DFT results

According to DFT-r2SCAN, Ba₄SbI₂Cl₃ in Cm has an average distance d_avg from I to the 3 nearest atoms of 3.533 Å and an average distance d_avg from Cl to the 3 nearest atoms of 3.165 Å.